tetragonal ordered Cd$_{0.25}$Zn$_{0.75}$SiAs$_2$ in #81 (light: 638, lifetime: 1, gap: HSE06, bands: semilocal, shift: 0.16) was studied in a photovoltaic cell's simulation (drift-diffusion from r2SCAN and HSE06, with an input set by hand) (remark: with an input set by hand), where its cell efficiency under the laser at 638 nm equals 45.6 %, its open-circuit voltage under the laser at 638 nm equals 1.38 V, its short-circuit current per watt under the laser at 638 nm equals 447 mA/W and its fill factor under the laser at 638 nm equals 74 %.